Computed values

Task: estimate the PBEsol result for HgSnCs2I6 in #148.
Answer: unit cell volume (hexagonal axes, Z = 3) 1296 Å³

Task: estimate the LDA result for zinc-blende GaP in #216.
Answer: unit cell volume 157.7 Å³ and number of atoms in the cell 8

Q: What does r2SCAN give for In4NP3 in P3m1?
A: The unit cell volume is 184.6 Å³ and the number of formula units Z is 1.

Task: estimate the PBEsol result for Na2KCs3As2 in #12.
Answer: unit cell volume 666.9 Å³, number of formula units Z 2 and volume per atom 41.68 Å³